{"compound": "AlCuAu₂", "space_group": "I4̄m2", "method": "SevenNet-l3i5 (machine-learned potential)", "lowest ω_opt(Γ) (< 0 if imaginary) [cm-1]": 53.10}
{"compound": "HeTi₂Ni₂Al₁₀", "space_group": "I4/mmm", "method": "DFT-r2SCAN", "net spin moment [Bohr magnetons per atom]": 0.00}
{"compound": "α-zirconium", "space_group": "P6₃/mmc", "system": "at 6 GPa", "method": "DFT-r2SCAN", "lowest ω_opt(Γ) (< 0 if imaginary) [cm-1]": 82.20, "phonon-limited basal-plane resistivity at room temperature [μΩ·cm]": 44.51, "phonon-limited electrical resistivity ρ_c at room temperature [μΩ·cm]": 36.16, "dimensionless electron–phonon coupling λ_el-ph": 0.600, "electron mean free path λ (300 K) [nm]": 3.816, "expt.": "Zr (P63/mmc) at ambient pressure: resistivity 42.4 μΩ cm (295 K); Zr (hcp, P63/mmc): electron–phonon coupling constant 0.41 (by McMillan's formula, Coulomb pseudopotential taken as 0.13); Zr (hexagonal, P63/mmc) at ambient pressure: resistivity 40 μΩ cm (273 K)"}
{"compound": "SiSSe", "space_group": "P3m1", "system": "sheet, 2 layers", "method": "optB88-vdW", "cleavage energy [J m-2]": 0.36}
{"compound": "In₂MgPo₄", "space_group": "I4̄", "method": "r2SCAN+rVV10", "formation energy [eV atom⁻¹]": -0.41}
{"compound": "InMnY", "space_group": "Cmcm", "method": "DFT-r2SCAN", "net spin moment [Bohr magnetons per atom]": 0.00}
{"compound": "Sn₂NiPd", "space_group": "P3̄m1", "method": "PET-OMat-S (machine-learned potential)", "remark": "without LO-TO splitting", "highest optical phonon frequency at Γ [cm-1]": 229}
{"compound": "B₃N₂As", "space_group": "I4̄m2", "system": "+1.6% biaxial strain in the (001) plane, other dimensions held", "method": "DFT-PBE", "strain energy E_s [meV atom⁻¹]": 7.359, "half-trace of the in-plane stress tensor (compression negative) [GPa]": 8.889}
{"compound": "CoSrOSe", "space_group": "R3m", "method": "r2SCAN+rVV10", "cell volume per atom [Å³ per atom]": 20.1}
{"compound": "BaCaGe", "space_group": "P4/nmm", "method": "r2SCAN+rVV10", "cell volume per atom [Å³ per atom]": 33.5}
{"compound": "MoNbTi₂N₄", "space_group": "Cmmm", "method": "PET-MAD-S 1.6 (machine-learned potential)", "formation energy [eV atom⁻¹]": -1.33}
{"compound": "CaLiP", "space_group": "Pnma", "method": "DFT-HSE06", "calculated E_g [eV]": 1.99}
{"compound": "ordered Sr₀.₂₅Ca₀.₇₅", "space_group": "Pm3̄m", "method": "DFT-PBE", "cell volume per atom [Å³ per atom]": 45.2}
{"compound": "Be₂CuBS₄", "space_group": "Pmn2₁", "system": "temperature: 300, bands: hse06, carriers: holes, doping: 19", "method": "perturbation theory (r2SCAN)", "ε_inf specified in the AMSET settings": 6.1}
{"compound": "BeCdSSe", "space_group": "P3m1", "system": "-2.25% biaxial strain in the (0001) plane, other dimensions held", "method": "revPBE", "hole effective mass m_h* harmonically averaged over directions [mₑ]": 0.384}
{"compound": "Ru₄LaB₄", "space_group": "P4₂/n", "method": "DFT-PBE", "D_calc [g cm⁻³]": 8.45, "formation energy with respect to competing phases [meV atom⁻¹]": -41, "E_coh [eV atom⁻¹]": 6.72, "DOS at E_F [per eV per atom]": 0.79}